Crystal & Space group & Theory & Shear modulus (Hill average) [GPa] & Young's modulus (Hill average) [GPa] & Highest zone-centre vibration of the computed cell [cm⁻¹] & Energy of mixing from TaIr3 and NbIr3 in the Pm-3m structure [meV/atom] & Poisson's ratio (Hill average) & Longitudinal speed of sound in a polycrystal [km/s] \\
\hline
ordered Ta$_{0.5}$Nb$_{0.5}$Ir$_{3}$ & Fm$\bar{3}$m & PET-OMAD-S (machine-learned potential) & 198.2 & 491.1 & 195.0 & 0.427 & 0.239 & 5.343 \\